According to r²SCAN+U, Cl8K2TlU (space group P2/m, No. 10) has a uranium site moment of 1.13 μB.
According to r2SCAN, Np2PtRbS4 (space group Cmcm, No. 63) has a platinum site moment of -0.14 μB and a neptunium site moment of 3.43 μB.
According to r2SCAN, MnPPd5 (space group P4/mmm, No. 123) has a manganese site moment of 4.26 μB.
According to r2SCAN, ZrTaMn2 (space group P4/mmm) has a zirconium site moment of -0.16 μB, a tantalum site moment of -0.20 μB and a manganese site moment of 0.56 μB.
According to r2SCAN, Sc6In2C (space group Fm-3m) has a scandium site moment of 0.11 μB and a carbon site moment of -0.06 μB.
According to r²SCAN+rVV10, CeRb2S6U2 (space group C2/m, No. 12) has a cerium site moment of 1.02 μB and a uranium site moment of 2.26 μB.
At the r²SCAN+rVV10 level, CsNpS2 (space group P63/mmc, No. 194) shows a neptunium site moment of 3.68 μB and a sulfur site moment of -0.04 μB.
According to r2SCAN, O6ScYb3 (space group R-3, No. 148) has an ytterbium site moment of 0.93 μB.
According to r²SCAN+U, CoF6KRh (space group P312, No. 149) has a cobalt site moment of 2.65 μB.
According to r²SCAN+U, Li4CuP6O18 (space group P1) has a copper site moment of 0.75 μB.
According to r²SCAN+U, Fe4OF7 (space group Cmc21) has an oxygen site moment of 0.12 μB.
At the r2SCAN level, L21 AlCo2Cr shows a cobalt site moment of 0.90 μB, a chromium site moment of 1.54 μB and an aluminum site moment of -0.09 μB.
At the r2SCAN level, Cu2F9K3Zn (space group P-3m1, No. 164) shows a copper site moment of 0.76 μB.
According to r2SCAN, K2NpO6Sb (space group Fm-3m, No. 225) has a neptunium site moment of 1.80 μB.
According to r2SCAN, Mn2PdZr3 (space group P4/mmm, No. 123) has a manganese site moment of 3.65 μB and a palladium site moment of -0.08 μB.
According to r2SCAN, CuF6HK (space group P1, No. 1) has a copper site moment of 0.59 μB.